Compound  Space group  Case  Theory  Result
Sc2GaAlN4  No. 99  -  HLE17  hole mass (harmonic mean over directions) 0.413 m_e
NiAl1−xZnx (x = 0.267)  No. 221  disordered solid solution  DFT-r2SCAN  mixing energy -1.8 meV/atom; interaction parameter -0.019 eV per shared site; net spin moment 0.00 μB/atom; density 6.81 g/cm³; volume above Vegard's law 0.0 %